First-principles data

1. α-lithium aluminate: full matrix elements in PBEsol, on HSE06's bands μ_e from full e–ph matrix elements 150 cm²/(V s)